r²SCAN run on Tl4NpO5 (I4/m) finished: volume of the unit cell (20 atoms) = 388.4 Å³
AM05 run on YNbO4 (P-4m2, No. 115) finished: unit-cell volume = 67.73 Å³, number of atoms in the cell = 6
GGA-PBEsol run on Mn3Co4Al (Fmmm, No. 69) finished: cell volume V = 355.0 Å³, number of atoms in the cell = 32
HSEsol run on In4N3As (Pmm2) finished: unit cell volume = 140.6 Å³, number of formula units Z = 1
HSE12 run on TiGaSi (Cmcm, No. 63) finished: volume of the unit cell = 177.0 Å³, number of atoms in the cell = 12
PBE0 run on CsYHgSe3 (Cmcm, No. 63) finished: volume of the unit cell = 771.6 Å³, number of formula units Z = 4
r²SCAN run on BaCa7Mn15BeP16 (Cm, No. 8) finished: cell volume (80 atoms) = 1576 Å³
HSE run on inverse spinel MgGa2O4 (Imma, No. 74) finished: unit-cell volume (Z = 4) = 282.5 Å³, volume per atom = 10.09 Å³